Ba3La4O9 (space group R3); MACE-MPA-0 (machine-learned potential); unit cell volume (hexagonal axes) 965.8 Å³; number of formula units Z 3